Crystal, Symmetry, Method, Atomic volume [Å³ per atom]
Zr3S, #63, r2SCAN, 19.6